DFT results

We ran r²SCAN+rVV10 on LiTa₃O₈(110)/K₂Se₃(100) and found that its work per unit area to separate the interface into two free surfaces is 0.87 J/m², its shortest nearest-neighbor distance across the interface is 2.57 Å and its interface dipole (ID) is 1.42 eV.
We ran r²SCAN+rVV10 on NiTe₂(0001)/HfMo₂(111) and found that its work per unit area to separate the interface into two free surfaces is 2.80 J/m², its shortest nearest-neighbor distance across the interface is 2.63 Å and its Φ(NiTe₂) − Φ(HfMo₂) is 1.02 eV.
We ran r²SCAN+rVV10 on Pc Ag2ZnSiO4(010) on I41/a BaWO4(101) and found that its work per unit area to separate the interface into two free surfaces is 0.79 J/m², its shortest nearest-neighbor distance across the interface is 2.05 Å and its interface dipole (ID) is 2.01 eV.
We ran r²SCAN+rVV10 on Ba₂ZnO₃(001)/MgO(100) and found that its work per unit area to separate the interface into two free surfaces is 0.77 J/m², its shortest nearest-neighbor distance across the interface is 2.01 Å and its interface dipole (ID) is -0.74 eV.
We ran r²SCAN+rVV10 on Pm-3m YMg(100) on P63/mmc InGaO3(0001) (remark: this method failed a lab check: work of separation) and found that its work per unit area to separate the interface into two free surfaces is 4.92 J/m².
When Si(110)/Ga₂AsP(100) [zincblende (110)], lattice match 3 is calculated with r²SCAN+rVV10, the reversible work per unit area to separate the interface into two free surfaces is 1.97 J/m², the distance between the closest film and substrate atoms is 2.31 Å and the interfacial dipole step Δ_dip is 0.25 eV.
We ran r²SCAN+rVV10 on Pm-3m ScPd3(111) on Pm-3m VIr3(111) and found that its work per unit area to separate the interface into two free surfaces is 4.79 J/m², its shortest nearest-neighbor distance across the interface is 2.74 Å and its Φ(ScPd₃) − Φ(VIr₃) is -0.874 eV.
When Mo₃Ga(110)/Ca₃GeO(121) is calculated with r²SCAN+rVV10 (remark: this method failed a lab check: work of separation), the work per unit area to separate the interface into two free surfaces is 2.17 J/m².
When La₂BiO₂(101)/Ag(100), lattice match 2 is calculated with r²SCAN+rVV10, the work per unit area to separate the interface into two free surfaces is 1.09 J/m², the shortest nearest-neighbor distance across the interface is 2.70 Å and the Φ(La₂BiO₂) − Φ(Ag) is -0.825 eV.
When Nb₂O₅(111)/YOF(0001) is calculated with r²SCAN+rVV10, the work per unit area to separate the interface into two free surfaces is 0.96 J/m², the shortest nearest-neighbor distance across the interface is 2.09 Å and the interface dipole (ID) is 0.52 eV.
When CuAlSe₂(101)/ZnGeAs₂(101), lattice match 2 is calculated with r²SCAN+rVV10, the reversible work per unit area to separate the interface into two free surfaces is 0.77 J/m², the distance between the closest film and substrate atoms is 2.41 Å and the interfacial dipole step Δ_dip is -0.12 eV.
We ran r²SCAN+rVV10 on NdHg(100)/TeO₂(100) (remark: this method failed a lab check: work of separation) and found that its work per unit area to separate the interface into two free surfaces is 1.24 J/m².
When La₂Si₂O₇(011)/rhombohedral MoS₂(0001) is calculated with r²SCAN+rVV10, the work per unit area to separate the interface into two free surfaces is 0.35 J/m², the shortest nearest-neighbor distance across the interface is 3.16 Å and the interface dipole (ID) is -0.61 eV.
When BAs(110)/hexagonal CdSe(112̄0) is calculated with r²SCAN+rVV10, the work per unit area to separate the interface into two free surfaces is 0.587 J/m², the shortest nearest-neighbor distance across the interface is 2.03 Å and the interface dipole (ID) is -0.222 eV.
When MgAl₂O₄(110)/orthorhombic BaTiO₃(010), lattice match 2 is calculated with r²SCAN+rVV10, the work per unit area to separate the interface into two free surfaces is 2.70 J/m², the shortest nearest-neighbor distance across the interface is 1.84 Å and the interface dipole (ID) is 0.499 eV.
We ran r²SCAN+rVV10 on V₂AlC(0001)/GeSe(100) (remark: this method failed a lab check: work of separation) and found that its work per unit area to separate the interface into two free surfaces is 2.90 J/m².
We ran r²SCAN+rVV10 on InGaP₂(100) [zincblende (110)]/Ca₃SiO(100) and found that its work per unit area to separate the interface into two free surfaces is 1.49 J/m² and its shortest nearest-neighbor distance across the interface is 2.50 Å.
We ran r²SCAN+rVV10 on RhF₃(101̄4)/Ba₂HfS₄(001) and found that its work per unit area to separate the interface into two free surfaces is 1.85 J/m², its shortest nearest-neighbor distance across the interface is 2.29 Å and its interface dipole (ID) is 3.41 eV.
We ran r²SCAN+rVV10 on Ag₂SeO₄(011)/CoCr₂O₄(110) and found that its work per unit area to separate the interface into two free surfaces is 1.65 J/m² and its shortest nearest-neighbor distance across the interface is 1.96 Å.
When Ta₃AlC₂(0001)/ThP(100) is calculated with r²SCAN+rVV10, the work per unit area to separate the interface into two free surfaces is 2.87 J/m², the shortest nearest-neighbor distance across the interface is 2.58 Å and the Φ(Ta₃AlC₂) − Φ(ThP) is 2.22 eV.
We ran r²SCAN+rVV10 on I4/mcm KN3(100) on P-3m1 SrZn2P2(0001) and found that its work per unit area to separate the interface into two free surfaces is 0.47 J/m², its shortest nearest-neighbor distance across the interface is 2.21 Å and its interface dipole (ID) is -1.38 eV.
When Sr₃As₄(110)/FeAs₂(101) is calculated with r²SCAN+rVV10, the work per unit area to separate the interface into two free surfaces is 1.20 J/m², the shortest nearest-neighbor distance across the interface is 2.39 Å and the interface dipole (ID) is -2.19 eV.
When NdZn(100)/Bi₂S₃(100) is calculated with r²SCAN+rVV10 (remark: this method failed a lab check: work of separation), the work per unit area to separate the interface into two free surfaces is 1.99 J/m².
We ran r²SCAN+rVV10 on ScPt(111)/CoSn₂(110) and found that its work per unit area to separate the interface into two free surfaces is 2.34 J/m², its shortest nearest-neighbor distance across the interface is 2.42 Å and its Φ(ScPt) − Φ(CoSn₂) is -1.79 eV.
When I4/mcm Mo5Si3(100) on Pm-3m BaZrO3(100) is calculated with r²SCAN+rVV10 (remark: this method failed a lab check: work of separation), the work per unit area to separate the interface into two free surfaces is 2.09 J/m².
We ran r²SCAN+rVV10 on Cmcm Sr2Ta2O7(010) on P4/nmm LaCuOS(102) and found that its work per unit area to separate the interface into two free surfaces is 0.91 J/m², its shortest nearest-neighbor distance across the interface is 2.41 Å and its interface dipole (ID) is -0.27 eV.
When YSF(0001)/BiCuS₂(100) is calculated with r²SCAN+rVV10, the work per unit area to separate the interface into two free surfaces is 0.612 J/m², the shortest nearest-neighbor distance across the interface is 2.54 Å and the interface dipole (ID) is 1.48 eV.
We ran r²SCAN+rVV10 on R-3m Ti5Al2C3(0001) on R3c BiAlO3(11-20) (remark: this method failed a lab check: work of separation) and found that its work per unit area to separate the interface into two free surfaces is 4.32 J/m².
We ran r²SCAN+rVV10 on La(111)/CrB-type VB(101) and found that its reversible work per unit area to separate the interface into two free surfaces is 2.90 J/m², its min(W_sep, 2γ_metal) is 1.70 J/m², its equilibrium contact angle is 0 degrees and its interfacial distance is 2.08 Å.
When RuAl(100)/BaTe₃(100) is calculated with r²SCAN+rVV10 (remark: this method failed a lab check: work of separation), the work per unit area to separate the interface into two free surfaces is 3.15 J/m².
When Fm-3m PbTe(100) on Fm-3m GeTe(100) is calculated with r²SCAN+rVV10, the work per unit area to separate the interface into two free surfaces is 0.43 J/m² and the shortest nearest-neighbor distance across the interface is 2.99 Å.
When AlB2-type YSi₂(101̄0)/Co₂FeSi(100) is calculated with r²SCAN+rVV10, the work per unit area to separate the interface into two free surfaces is 5.54 J/m², the shortest nearest-neighbor distance across the interface is 2.30 Å and the Φ(YSi₂) − Φ(Co₂FeSi) is 0.21 eV.